Calculated properties

DFT (r2SCAN) predicts that Al2V3HfC2 in No. 156 (on the lattice of HfV3In2C2) has a near-Fermi-level density of states (DOS, window half-width ≈ 0.2 eV) of 0.606 states/eV per atom. r²SCAN+rVV10 gives a PtSe2/MoxW1−xS2 (x = 0.25) heterobilayer an adhesion energy of 15.91 meV/Å^2, an interfacial distance of 3.417 Å and an interface dipole of -0.021 eV. r²SCAN+rVV10 shifted to the HSE06 gap gives C13H10ClNO2 in No. 2 a RI at 589 nm (vibration direction 10° from a) of 1.61, a 589 nm refractive index for polarization 10° off the c-axis of 2.02 and a refractive index at 589 nm nearly normal to the ac plane of 2.19. r²SCAN+U predicts that Li2TiV3O8 in R-3m has a magnetic moment on the titanium atom of 0.08 μ_B and a magnetic moment on the vanadium atom of 1.31 μ_B. r²SCAN+SOC predicts that electrons in the conduction band of 4H-GaSe has a thermoelectric power (TEP) at 900 K with doping of 1e+18 per cubic centimetre of -685 μV K⁻¹, a thermoelectric power (TEP) at 900 K with doping of 1e+19 per cubic centimetre of -488 μV K⁻¹, a thermoelectric power (TEP) at 900 K with doping of 1e+20 per cubic centimetre of -295 μV K⁻¹ and a thermoelectric power (TEP) at 900 K with doping of 1e+21 per cubic centimetre of -128 μV K⁻¹. r²SCAN+rVV10 predicts that CrBa2S4 in No. 62 has an elastic stiffness C11 of 81.1 GPa, an elastic stiffness C12 of 32.4 GPa, an elastic stiffness C13 of 32.8 GPa, an elastic stiffness C22 of 73.8 GPa, an elastic stiffness C23 of 19.4 GPa and an elastic stiffness C33 of 58.7 GPa. DFT (r2SCAN) gives Sc5YN6 in No. 12 a calculated density of 4.61 g/cm3, a signed distance to the hull of all other phases (positive above) of 39 meV per atom and an E_coh per atom of 6.52 eV/atom. DFT (r2SCAN) predicts that InAu2LaGe in No. 129 has a closest Au–Ge contact distance of 2.49 Å, a closest Au–In contact distance of 2.79 Å and a closest La–Ge contact distance of 3.35 Å. HSE12s gives ZrVWSi6 in Fmm2 a calculated bandgap energy of 0.00 eV. DFT (r2SCAN) predicts that OsRhO4 in No. 65 has a closest Os–O contact distance of 1.88 Å and a closest Rh–O contact distance of 2.00 Å. r²SCAN+rVV10 with HSE06 band edges predicts that the GaP(110)/Ge(110) heterojunction (remark: this method missed its lab check) has a conduction band offset ΔEc (positive if lower in Ge) of 0.43 eV. Experiment gives the interface of Ge with GaP a conduction band offset of 0.77 eV (in size, (110) face, amorphous Ge on GaP(110), photoemission). r²SCAN+rVV10 predicts that SnYKSe4 in No. 4 has an E_hull of 61 meV per atom, an E_coh per atom of 4.10 eV/atom, a calculated density of 4.50 g/cm3 and a spin-orbit-corrected formation energy per atom of -1.304 eV/atom.